First-principles data

A lead dopant on a tin site (site 6 of 8) in trigonal Au₅Cu₃Sn₈ (space group P3m1) (substituted fraction x = 1/24) was studied in hybrid DFT (HSE06), where its energy of substitution equals 0.23 eV.
Interstitial C in amorphous In2O3 (mean over sites) was studied in hybrid DFT (HSE06) (remark: this method missed its lab check; a learned potential made the glass; only 1 of 5 sites gave a value), where its vertical charge transition level above the VBM, charge -1 to 0 equals 1.49 eV and its E_CBM − ε_vert(-1→0) equals 0.71 eV.
Within r2SCAN+D4, monoclinic ordered In₀.₅Ga₀.₅S₀.₂₅Se₀.₇₅ (space group Pm) is found to have a cell volume per atom of 26.4 Å³ per atom.
rhombohedral Mo₂VCr₂N₅ (space group R3m) was studied in PBEsol+DMFT, where its largest screened d-shell local moment in the paramagnetic phase equals 2.607 Bohr magnetons and its largest instantaneous d-shell magnetic moment equals 2.888 Bohr magnetons.
tetragonal Ca₆AgGa₂ (space group P4₂/mnm) was studied in DFT (r2SCAN), where its electronic density of states at the Fermi level N(E_F) equals 0.33 per eV per atom.
Within DFT (r2SCAN), Y3Au4In2 (space group Amm2) is found to have a σ_abs/V for a small spherical nanoparticle in water at λ = 400–700 nm of 17 μm²/μm³ and a σ_abs/V for a small spherical nanoparticle in water at λ = 700–1350 nm of 5.3 μm²/μm³.
inverse perovskite Ti₃InN was studied in DFT (r2SCAN), where its root mean square Fermi velocity equals 1.27 10⁵ m/s, its plasma frequency ω_p along a equals 1.00 eV, its plasma frequency ω_p along b equals 1.00 eV and its ω_p (E ∥ c) equals 1.00 eV.
orthorhombic CaMgRe₂O₆(021) surface (space group Pmc2₁) was studied in DFT (r2SCAN) (remark: may be polar), where its γ_surf equals 1.53 J/m2.
NaCuC2 (space group P4/mmm) (-1% uniaxial strain along [100]) was studied in DFT (r2SCAN), where its lowest ω_opt(Γ) (< 0 if imaginary) equals 99.10 cm-1.
orthorhombic La₃YGe₂ (space group Immm) was studied in DFT (r2SCAN), where its number of 5d electrons per lanthanum atom in filled states equals 2.1, its normalized first moment of the occupied La 5d projected density of states about E_F equals -1.52 eV, its number of 4f electrons per lanthanum atom in filled states equals 0.1, its normalized first moment of the occupied La 4f projected density of states about E_F equals -1.13 eV, its number of 4d electrons per yttrium atom in filled states equals 2.0 and its normalized first moment of the occupied Y 4d projected density of states about E_F equals -1.46 eV.
trigonal In₄Al₂AsSb₅ (space group P3m1) ((0001) biaxial strain, ε = -2%) was studied in hybrid DFT (HSE06), where its calculated band gap equals 0.32 eV.
Within r2SCAN + spin-orbit coupling, holes in triclinic AsS₂ (space group P1̄) is found to have a thermopower S with 1e+18 carriers/cm³ at 900 K of 761 μV K⁻¹, a thermopower S with 1e+19 carriers/cm³ at 900 K of 562 μV K⁻¹, a thermopower S with 1e+20 carriers/cm³ at 900 K of 365 μV K⁻¹ and a thermopower S with 1e+21 carriers/cm³ at 900 K of 171 μV K⁻¹.